Calculated properties

[r2SCAN] D024 Pd3Th: elastic constant (C11) = 233 GPa, elastic constant (C12) = 109 GPa, elastic constant (C13) = 112 GPa, elastic constant (C33) = 213 GPa, elastic constant (C44) = 45.2 GPa